Simulation summary

r2SCAN meta-GGA run on BaCd4La (F-43m) finished: electron-phonon mass enhancement parameter λ = 0.574, average distance an electron travels between collisions at 300 K = 4.214 nm